First-principles data

According to r2SCAN, from the Fermi surface, Sc2Mg2Rh (space group I4/mmm, tetragonal) has a ⟨ħω_p⟩ of 3.86 eV.
According to r2SCAN, from the Fermi surface, platinum digermanide (PtGe2) (space group Fm-3m, cubic) has a ⟨ħω_p⟩ of 6.27 eV.
According to r2SCAN, from the Fermi surface, Ti3Cu (space group Pm-3n, cubic) has a ⟨ħω_p⟩ of 2.14 eV.